DFT-r2SCAN predicts that Ni2 Pt7(019) surface (Immm, #71) has a surface energy σ of 1.63 J/m^2.